Q: What does r2SCAN with spin–orbit coupling give for free carriers (electrons) in ordered Sr0.75Ca0.25Te (Cmmm)?
A: The maximum power factor per unit relaxation time (PF/τ) at 300 K is 10 ×10¹⁰ W/(m K² s), the maximum power factor per unit relaxation time (PF/τ) at 600 K is 28 ×10¹⁰ W/(m K² s) and the maximum power factor per unit relaxation time (PF/τ) at 900 K is 51 ×10¹⁰ W/(m K² s).

Task: estimate the r²SCAN result for Sr5Ru2N6 (C2/c).
Answer: mean Bader charge on strontium atoms 1.42 e, mean Bader charge on ruthenium atoms 0.91 e and mean Bader charge on nitrogen atoms -1.49 e

Task: estimate the r2SCAN shifted to the HSE06 gap result for K2Al2O(PO4)2 (P-1).
Answer: long-wavelength refractive index 1.51, high-frequency dielectric constant ε_∞ 2.28, n at 589 nm 1.52, static electronic birefringence 0.012, birefringence Δn at 589 nm 0.012 and Abbe number V_d 82

Task: estimate the r²SCAN result for TiMoNi6 (Pmm2).
Answer: G 88 GPa and Young's modulus of elasticity 233 GPa

Task: estimate the r²SCAN result for CsRb2KV2O7 (C2/m).
Answer: mean Bader charge on cesium atoms 0.87 e, mean Bader charge on rubidium atoms 0.88 e, mean Bader charge on potassium atoms 0.88 e, mean Bader charge on vanadium atoms 2.22 e and mean Bader charge on oxygen atoms -1.13 e

Task: estimate the r²SCAN result for cubic perovskite KBiO3 (Pm-3m).
Answer: root-mean-square band velocity at E_F 2.74 10⁵ m/s, ħω_p,a 2.52 eV, b-axis plasma frequency 2.52 eV and ω_p,c 2.52 eV

Task: estimate the r²SCAN result for MgCuSn2P4 (I-4).
Answer: d_NN(Cu–P) 2.28 angstrom, d_NN(Mg–P) 2.52 angstrom and d_NN(Sn–P) 2.52 angstrom

Task: estimate the r²SCAN result for CaScPt2Zn (I-4m2).
Answer: wavelength at the reflectance minimum 580 nm and reflectance at the dip 37 %